Simulation summary

| Formula | Method | Result |
|---|---|---|
| TiAlN2(001) (P4/mmm) [rock salt (100)]/NbP(001) (I4_1md) stack | r2SCAN+rVV10 | shortest distance across the interface 2.48 Å |
| MgPd(110) (Pm-3m)/BiFeO3(11-20) (R3c) stack | r2SCAN+rVV10 | shortest distance across the interface 1.94 Å; interface dipole barrier -0.68 eV |
| Rh(110) (Fm-3m)/CuAlS2(110) (I-42d) stack | r2SCAN+rVV10 | shortest distance across the interface 2.22 Å; interface dipole barrier -0.368 eV |
| F-43m GaSb(100) on P-4m2 InGaAs2(001) [zincblende (100)], fit 4 | r2SCAN+rVV10 | minimum film–substrate interatomic distance 2.46 Å |